Crystal; Theory; Result
ScSi–Si(001) interface, with interfacial Pd; DFT (r2SCAN); interfacial energy 0.76 J/m2
film of KCl(110) on CuInS2(110); r²SCAN+rVV10 with HSE06 band edges; "valence-band offset (KCl minus CuInS2) -3.15 eV; conduction-band offset (KCl minus CuInS2) 2.25 eV"